DFT results

With r²SCAN+rVV10, we obtain for C8H6N2O3 in #14 a theoretical E_gap of 2.01 eV.
With r2SCAN meta-GGA, we obtain for Y4Mg3Ag10 in #64 an E_f of -0.30 eV per atom.
With r²SCAN shifted to the HSE06 gap, we obtain for KIn3O2F6 in #164 a refractive index in the long-wavelength limit of 1.50, a high-frequency dielectric constant of 2.25, a real refractive index (589 nm) of 1.51, a long-wavelength birefringence of 0.060, an optical anisotropy Δn (589 nm) of 0.063 and an Abbe number of 51.
With r²SCAN+U, we obtain for NaU(SO4)2·H2O in #154 a closest H–O contact distance of 0.97 Å, a closest S–O contact distance of 1.47 Å, a closest Na–O contact distance of 2.47 Å and a closest U–O contact distance of 2.51 Å.